First-principles data

Formula & Space group & Theory & Result \\
\hline
SrLaCuSeS2 & Cmcm & r2SCAN+SOC & valence-band spin-orbit splitting ΔSO 0.055 eV; valence-band spin splitting Δv 0.00 meV; VB spin-splitting coefficient α 0.00 eV Å; spin-orbit-induced spin splitting in the conduction band 0.00 meV; conduction-band spin-splitting coefficient α 0.00 eV Å \\
LiAg2Br3 & Cc & r2SCAN+SOC & valence-band spin-orbit splitting ΔSO 0.14 eV; valence-band spin splitting Δv 15 meV; VB spin-splitting coefficient α 0.20 eV Å; spin-orbit-induced spin splitting in the conduction band 0.00 meV \\
Sr2ZnHfSe5 & Cmc21 & r2SCAN+SOC & valence-band spin-orbit splitting ΔSO 0.32 eV; valence-band spin splitting Δv 0.00 meV; VB spin-splitting coefficient α 0.16 eV Å; spin-orbit-induced spin splitting in the conduction band 0.00 meV \\
AgMg2AlTe4 & I-42m & r2SCAN+SOC & valence-band spin-orbit splitting ΔSO 0.66 eV; valence-band spin splitting Δv 11 meV; VB spin-splitting coefficient α 0.27 eV Å; spin-orbit-induced spin splitting in the conduction band 0.00 meV \\
Zn2AsI & I-42d & r2SCAN+SOC & valence-band spin-orbit splitting ΔSO 0.51 eV; valence-band spin splitting Δv 0.00 meV; spin-orbit-induced spin splitting in the conduction band 0.00 meV \\
AgAlSiTe4 & I-4 & r2SCAN+SOC & valence-band spin-orbit splitting ΔSO 0.71 eV; valence-band spin splitting Δv 0.00 meV; VB spin-splitting coefficient α 0.06 eV Å; spin-orbit-induced spin splitting in the conduction band 0.00 meV; conduction-band spin-splitting coefficient α 0.06 eV Å \\
ordered SrSe0.25S0.75 & C2/m & r2SCAN+SOC & valence-band spin-orbit splitting ΔSO 0.21 eV; valence-band spin splitting Δv 0.00 meV; VB spin-splitting coefficient α 0.00 eV Å; spin-orbit-induced spin splitting in the conduction band 0.00 meV; conduction-band spin-splitting coefficient α 0.00 eV Å \\